First-principles data

| Compound | Symmetry | Theory | Shear modulus [GPa] | E [GPa] | ν | Theoretical density [g/cc] | K [GPa] | AU |
|---|---|---|---|---|---|---|---|---|
| monoclinic Bi₂Cs₃ | C2/c | r2SCAN+rVV10 | 4.9 | 12.9 | 0.33 | 5.36 | 12.3 | 1.4 |
| monoclinic C₄H₆O₄Zn | P2₁/c | r2SCAN+rVV10 | 5.9 | 15.0 | 0.28 | 2.05 | 9.8 | 2.8 |
| orthorhombic Au₂Ge₄Pd₂Sr₃ | Immm | r²SCAN | 28.4 | 75.3 | 0.33 | 7.70 | 70.5 | 0.26 |
| orthorhombic Al₄BaS₇ | Pmn2₁ | r²SCAN | 20.8 | 52.1 | 0.25 | 2.82 | 35.1 | 0.26 |